* Ce2Na4Br9 (space group No. 165): r2SCAN+U shortest Ce–Br bond length 2.95 Å, shortest Na–Br bond length 2.95 Å
* InZn5Rh6 (space group No. 71): r2SCAN second-order elastic constant C44 108 GPa, second-order elastic constant C55 55.4 GPa, second-order elastic constant C66 108 GPa
* CrSr2O4Cl (space group No. 57): r2SCAN+U net magnetic moment μ 0.1 Bohr magnetons per atom
* TiZr2Mg(1 0 1) surface (space group No. 123), top layer a half-occupied layer of Ti, then Zr: r2SCAN half the trace of the surface stress tensor (tensile positive) 1.7 N/m
* MnFe (space group Imma): r2SCAN imaginary part of the interband dielectric function at 3 eV 15, imaginary part of the interband dielectric function at 5 eV 8.0
* GaSbO4 (space group No. 109): r2SCAN shortest Sb–O bond length 1.95 Å, shortest Ga–O bond length 1.97 Å
* La3Ni4P4 (space group Immm): r2SCAN bare Drude plasma energy 2.40 eV, minimum unscreened ħω_p over polarizations 1.28 eV, lowest plasmon energy ħω_pl 15.81 eV, absorptance averaged over the solar spectrum in the opaque limit 52 %, luminous transmittance of a 10 nm thick film 33 %, hyperbolic window width 0.02 eV
* InMg5Y6 (space group No. 65): r2SCAN Y 4d partial density of states at the Fermi level per eV per Y atom 1.64, In 5s partial density of states at the Fermi level per eV per In atom 0.021, In 5p partial density of states at the Fermi level per eV per In atom 0.33
* C26H34N2O4 (space group P-1): r2SCAN+rVV10 splitting of the top two valence bands 0.03 eV
* ZnCuF4 (space group No. 65): r2SCAN+U cell volume per atom 11 Å^3/atom
* BiCaBa2O6 (space group No. 225): r2SCAN net magnetic moment μ 0.1 Bohr magnetons per atom
* MoGe2 (space group Pnma), (102) surface, ending in Ge over Ge and Ge: r2SCAN perpendicular relaxation of the outermost germanium atoms away from the slab's central plane -0.40 Å